| formula | space group | functional | result |
|---|---|---|---|
| orthorhombic CrPt6Cu5 | Immm, no. 71 | DFT-r2SCAN | energy above the convex hull 11 meV atom⁻¹; E_coh per atom 4.98 eV/atom; N(EF) 0.58 per eV per atom; bare Sommerfeld coefficient 16.4 mJ/(mol K²); crystallographic density Dx 15.68 g/cm^3; heat of formation with spin-orbit effects included -0.210 eV/atom |
| orthorhombic Ba6InSi2 | Immm, no. 71 | DFT-r2SCAN | energy above the convex hull 46 meV atom⁻¹; E_coh per atom 3.06 eV/atom; N(EF) 0.21 per eV per atom; bare Sommerfeld coefficient 4.41 mJ/(mol K²); crystallographic density Dx 4.30 g/cm^3 |
| trigonal ScHf3N2 | P-3m1, no. 164 | r2SCAN, harmonic, at constant volume | harmonic heat capacity CV at 298 K (r2SCAN) 127.2 J/(mol K) |
| orthorhombic TaMo7 | Immm, no. 71 | DFT-r2SCAN | energy above the convex hull 3 meV atom⁻¹; E_coh per atom 5.99 eV/atom; N(EF) 0.47 per eV per atom; bare Sommerfeld coefficient 8.88 mJ/(mol K²); crystallographic density Dx 11.13 g/cm^3; heat of formation with spin-orbit effects included -0.071 eV/atom |